Calculated properties

- RuCr2V [F-43m]: DFT (r2SCAN) ΔE_hull 97 meV/atom, atomisation energy per atom 4.55 eV per atom, electronic density of states at the Fermi level N(E_F) 0.87 per eV per atom, γ_band 8.20 mJ/(mol K²), density ρ 8.02 g/cm^3